Simulation summary

Na$_2$SSe [#186] was studied in hybrid DFT (HSE06), where its volume of the unit cell equals 190.8 Å³ and its number of formula units Z equals 2.
TaNbW2 [Pm] was studied in PET-OMat-S (machine-learned potential), where its volume of the unit cell equals 68.35 Å³ and its number of atoms in the cell equals 4.
Mg$_4$N$_8$Nb$_3$Zr [#166] was studied in DFT (r2SCAN), where its volume of the conventional unit cell (hexagonal axes) equals 512.2 Å³, its number of formula units Z equals 3 and its volume per atom equals 10.67 Å³.
Ge$_2$HfZn [#129] was studied in DFT (r2SCAN), where its unit cell volume equals 135.2 Å³ and its number of atoms in the cell equals 8.
SSeSnTa [#156] was studied in DFT (r2SCAN), where its unit cell volume (4 atoms) equals 89.28 Å³ and its volume per atom equals 22.32 Å³.
Within PET-OMat-S (machine-learned potential), wurtzite BeSe is found to have a volume of the unit cell of 69.56 Å³ and a number of atoms in the cell of 4.
stannite CdCu$_2$Se$_4$Sn was studied in BLYP+D3, where its volume of the conventional unit cell (Z = 2) equals 398.5 Å³ and its volume per atom equals 24.91 Å³.
Within DFT (PBEsol), ClEuH [#129] is found to have a unit cell volume (6 atoms) of 104.0 Å³.
Within MS-PBEl, MoN$_2$W [#156] is found to have a cell volume of 46.86 Å³ and a number of atoms in the cell of 4.
Within DFT (r2SCAN), Ag$_2$Co$_2$Ir$_3$ [#8] (remark: doubtful) is found to have a unit-cell volume of 203.0 Å³, a number of formula units Z of 2 and a volume per atom of 14.50 Å³.
Ge$_3$Ni$_7$ [#12] was studied in DFT (r2SCAN), where its unit-cell volume (Z = 2) equals 226.6 Å³ and its volume per atom equals 11.33 Å³.
In2GaAlO6 [Cm] was studied in MACE-MPA-0 (machine-learned potential), where its volume of the unit cell equals 245.8 Å³ and its number of formula units Z equals 2.